CrWO3 in P21/c by r2SCAN+U -> elastic modulus c46 -6.2 GPa
Zr2Ni2GaSb in I-42d, negative charge carriers (e⁻) by r2SCAN + SOC (remark: The undoped crystal's own electrons and holes change the coefficient by 10 μV/K or more up to 10¹⁸ per cm³ at 600 K and up to 10¹⁹ at 900 K, and the second set's often at heavier doping and lower temperature too. Those values hang on the gap, and on giving electrons and holes the same relaxation time. HSE06 gives these bands a gap of 0.71 eV) -> peak thermoelectric power factor per relaxation time at 300 K 16 ×10¹⁰ W/(m K² s), peak thermoelectric power factor per relaxation time at 600 K 38 ×10¹⁰ W/(m K² s), peak thermoelectric power factor per relaxation time at 900 K 64 ×10¹⁰ W/(m K² s)
Rb3UF7 in Cm by HSE06 hybrid DFT -> theoretical bandgap energy 3.59 eV
Ga4SnSb2Se in I-42m, Si atom occupying a Ga lattice site, in the growth environment that most promotes this defect by r2SCAN+rVV10 with HSE06 band edges (remark: further charges may be stable) -> formation energy in the +1 charge state with the Fermi level at the valence band maximum 0.73 eV, formation energy in the 0 charge state with the Fermi level at the valence band maximum 1.39 eV
La3Cu3Bi4 in I-43d by r2SCAN+rVV10 and r2SCAN -> maximum longitudinal piezoelectric stress coefficient 0.40 C/m2, highest longitudinal piezoelectric charge constant d 4.2 pC/N, largest shear piezoelectric modulus d 7.3 pC/N, absolute value of the hydrostatic piezoelectric charge coefficient 0.0 pC/N, largest longitudinal open-circuit electric field per unit uniaxial stress 15.5 mV m/N, largest electromechanical coupling k_t² 0.4 %
Sc4Ti3O12 in P1, negative charge carriers (e⁻) by r2SCAN + SOC -> peak thermoelectric power factor per relaxation time at 300 K 6.6 ×10¹⁰ W/(m K² s), peak thermoelectric power factor per relaxation time at 600 K 9.1 ×10¹⁰ W/(m K² s), peak thermoelectric power factor per relaxation time at 900 K 9.4 ×10¹⁰ W/(m K² s)
ZnIn2Ga6 in P2/m by r2SCAN meta-GGA -> ε″ (interband, 3 eV) 8.8, ε″ (interband, 5 eV) 1.6
Mg3V2O8 (magnesium orthovanadate) in Cmce, negative charge carriers (e⁻) by HSE06 + SOC (remark: The electrons are so heavy that they may hop rather than move in bands, which the calculation assumes) -> peak thermoelectric power factor per relaxation time at 300 K 10 ×10¹⁰ W/(m K² s), peak thermoelectric power factor per relaxation time at 600 K 12 ×10¹⁰ W/(m K² s), peak thermoelectric power factor per relaxation time at 900 K 11 ×10¹⁰ W/(m K² s)